DFT results

We ran PBE on CrNi3Tl2Se4 in P-4m2 and found that its conventional cell volume (Z = 1) is 216.6 Å³.